Calculated properties

Formula, Symmetry, Case, Method, Remark, Result
VTe2, P-6m2, -, r2SCAN+rVV10, -, PDOS(E_F) of vanadium 3d orbitals per eV per atom of V 0.33; PDOS(E_F) of tellurium 5s orbitals per eV per atom of Te 0.002; PDOS(E_F) of tellurium 5p orbitals per eV per atom of Te 0.11
Rb2CuBr3Cl, Immm, -, r2SCAN+U+rVV10, -, Cu–Cl nearest-neighbor distance 2.50 Å; Cu–Br nearest-neighbor distance 2.53 Å; Rb–Br nearest-neighbor distance 3.37 Å
cubic PbCuPtMg, F-43m, -, HSE06, -, volume 17.7 Å³ per atom
Tl2SrNpS4, P2/m, -, r2SCAN+rVV10, -, convex hull distance ΔE_hull 34 meV atom⁻¹; cohesive energy (E_coh) 4.47 eV/atom; calculated density 6.49 g/cc; formation energy E_f calculated with spin–orbit coupling (SOC) -1.438 eV/atom
ZrBe2, P6/mmm, -, r²SCAN, -, "RMS Fermi velocity v_F,rms 4.81 10⁵ m/s"
monoclinic CrCaSi₂O₆, C2/c, -, r2SCAN+U, elastically unstable, calculated density 3.51 g/cc
Rb2HgSnBr6, R-3, -, r2SCAN+rVV10, -, convex hull distance ΔE_hull 53 meV atom⁻¹; cohesive energy (E_coh) 2.69 eV/atom; calculated density 4.63 g/cc; formation energy E_f calculated with spin–orbit coupling (SOC) -1.203 eV/atom
Mg4AuSn, Pnma, -, r²SCAN, -, PDOS(E_F) of gold 5d orbitals per eV per atom of Au 0.027; PDOS(E_F) of tin 5s orbitals per eV per atom of Sn 0.035; PDOS(E_F) of tin 5p orbitals per eV per atom of Sn 0.56
2D heterostructure WSe₂/MoSSe, -, -, r2SCAN+rVV10 with HSE06 band edges, -, conduction band step from MoSSe to WSe₂ 0.122 eV
ordered Hf₀.₅Zr₀.₅O₂, I4₁md, -, r²SCAN, signs depend on the cell's orientation, piezoelectric constant d15 0.1 pC/N; piezoelectric constant d31 0.0 pC/N; piezoelectric constant d33 0.0 pC/N
ScGa–ZnTe(001) interface, -, -, r²SCAN, -, energy per unit interface area -0.62 J m⁻²
monoclinic ErDyLi₂S₄, P2/m, -, r²SCAN, -, Er–S nearest-neighbor distance 2.71 Å; Dy–S nearest-neighbor distance 2.72 Å; Li–S nearest-neighbor distance 2.72 Å
tetragonal InZnZrHf, P4mm, -, mBEEF, -, volume 19.6 Å³ per atom
tetragonal ZrScMg, P4/nmm, -, PBEsol, -, frequency of the lowest Γ-point optical mode (negative values denote imaginary frequencies) 73.33 1/cm; phonon-induced electrical resistivity parallel to the basal plane at 300 K 31.39 μΩ cm; phonon resistivity ρ_ph parallel to c at T = 300 K 89.36 μΩ cm; dimensionless electron–phonon coupling λ_el-ph 0.458; conduction-electron mean free path at 300 K 6.144 nm
YTiFe10, Pmmm, -, r²SCAN, -, DOS at the Fermi level 0.55 per eV per atom
tetragonal SnMnZnO₄, P4₁22, (112) surface, r2SCAN+U, -, surface energy per unit area 1.36 J m⁻²
moissanite-6H (carborundum), -, "Te replacing Si (site 1 of 3), 1 in 24", LDA, doubtful: it includes the strain energy of another functional's geometry, energy of substitution 7.16 eV
P2TeS6, R3, -, r2SCAN+rVV10, -, hydrostatic pressure coefficient of the energy gap -37.9 meV/GPa; computed derivative of the band gap with respect to ln V 0.72 eV; computed derivative of the smallest direct gap with respect to ln V 0.27 eV; bulk modulus −V(∂P/∂V) 18.9 GPa
Fr2TaPo3O12, R-3m, -, r²SCAN, -, Ta–O nearest-neighbor distance 1.98 Å; Po–O nearest-neighbor distance 2.05 Å; Fr–O nearest-neighbor distance 3.29 Å
orthorhombic dibarium silicide, Pnma, "(101) surface, BaSi termination above Ba", r²SCAN, -, azimuthally averaged tensile surface stress 0.3 N/m
trigonal ErHoCBr₂, P3m1, -, r2SCAN+rVV10, 4f levels left out, computed smallest direct gap 1.16 eV
cubic AlIrZrMg, F-43m, -, PBEsol, -, volume 16.3 Å³ per atom
orthorhombic SmBS₃, Pna2₁, -, r²SCAN, -, elastic constant C11 84.5 GPa; elastic constant C12 55.3 GPa; elastic constant C13 48.7 GPa; elastic constant C22 67.4 GPa; elastic constant C23 44.5 GPa; elastic constant C33 101 GPa
CeCuGeH, P-3m1, -, r²SCAN, -, Cu–H nearest-neighbor distance 1.66 Å; Ce–H nearest-neighbor distance 2.43 Å; Cu–Ge nearest-neighbor distance 2.43 Å; Ce–Ge nearest-neighbor distance 3.05 Å
In2Al5Sb4As3, R3m, -, HSE06, -, computed electronic band gap 1.04 eV
tetragonal Zn₃Rh₄Mo, P4/mmm, -, r²SCAN, -, "real permittivity ε′ at 633 nm 12; optical dielectric constant (imaginary part, 633 nm) 34"
Ruddlesden-Popper ZrBa₂O₄, I4/mmm, at 12 GPa, r²SCAN, -, low-frequency dielectric constant 24.6
orthorhombic Zn₄Ni₃Sc₂, Fmmm, -, r²SCAN, -, "unscreened free-carrier plasma energy ħω_p 3.79 eV; minimum principal-axis bare plasma energy ħω_p,min 2.68 eV; lowest plasmon frequency 12.71 eV; plasmonic quality factor −ε_1/ε_2 at 633 nm 0.51; opaque-surface solar absorptance α_sol 34 %; daylight transmittance of a 10 nm film 23 %"
amorphous hafnium silicon oxide (Si/(Hf+Si) = 0.24), -, -, r2SCAN+rVV10, a learned potential made the glass, phonon heat capacity C_v(100 K) in the harmonic approximation 0.127 J g⁻¹ K⁻¹; phonon heat capacity C_v(150 K) in the harmonic approximation 0.189 J g⁻¹ K⁻¹; phonon heat capacity C_v(200 K) in the harmonic approximation 0.239 J g⁻¹ K⁻¹; phonon heat capacity C_v(250 K) in the harmonic approximation 0.278 J g⁻¹ K⁻¹; phonon heat capacity C_v(300 K) in the harmonic approximation 0.308 J g⁻¹ K⁻¹; phonon heat capacity C_v(400 K) in the harmonic approximation 0.348 J g⁻¹ K⁻¹
hexagonal NbLiS₂, P-6m2, -, vdW-DF-C09, -, electron effective mass m* 0.46 mₑ
rhombohedral ScP₂Se₆, R3, -, r2SCAN+rVV10, -, DOS at the Fermi level 0.64 per eV per atom
tetragonal SnCaF₄, P4/mmm, -, r²SCAN, -, elastic constant C11 117 GPa; elastic constant C12 66.8 GPa; elastic constant C13 58.3 GPa; elastic constant C33 147 GPa; elastic constant C44 25.7 GPa; elastic constant C66 42.2 GPa